Simulation summary

MnAsS4 [C2/m], at a temperature of 300 K
functional: r2SCAN+rVV10
ω at 50% κph accumulation: 72 cm^-1
ω at 90% κph accumulation: 158 cm^-1

SiAs4Se8 [F-43m], at a temperature of 300 K
functional: r2SCAN+rVV10
ω at 50% κph accumulation: 26 cm^-1
ω at 90% κph accumulation: 81 cm^-1

Pd2Al [Pnma], at 300 K
functional: r²SCAN
ω at 50% κph accumulation: 60 cm^-1
ω at 90% κph accumulation: 139 cm^-1

β-RuP4 [P-1], at 600 K
functional: r²SCAN
ω at 50% κph accumulation: 98 cm^-1
ω at 90% κph accumulation: 186 cm^-1

MgAlON [Pca2_1], at a temperature of 300 K
functional: r²SCAN
ω at 50% κph accumulation: 136 cm^-1
ω at 90% κph accumulation: 344 cm^-1

CrIr3 [Pm-3m], at a temperature of 300 K
functional: r²SCAN
ω at 50% κph accumulation: 101 cm^-1
ω at 90% κph accumulation: 166 cm^-1

MnMoSe4 [P-6m2], at a temperature of 300 K
functional: r2SCAN+rVV10
ω at 50% κph accumulation: 56 cm^-1
ω at 90% κph accumulation: 114 cm^-1

Ba2Mo3O10 [C2/m], at 300 K
functional: r2SCAN+U
ω at 50% κph accumulation: 47 cm^-1
ω at 90% κph accumulation: 296 cm^-1

yttrium pentaphosphate [C2/c], at a temperature of 600 K
functional: r²SCAN
ω at 50% κph accumulation: 43 cm^-1
ω at 90% κph accumulation: 357 cm^-1

Ge7Si9 [Pm], at a temperature of 600 K
functional: r²SCAN
ω at 50% κph accumulation: 52 cm^-1
ω at 90% κph accumulation: 118 cm^-1

BaCaS2 [R-3m], at a temperature of 300 K
functional: r2SCAN+rVV10
ω at 50% κph accumulation: 58 cm^-1
ω at 90% κph accumulation: 164 cm^-1

half-Heusler VCoGe, at a temperature of 300 K
functional: r²SCAN
ω at 50% κph accumulation: 110 cm^-1
ω at 90% κph accumulation: 243 cm^-1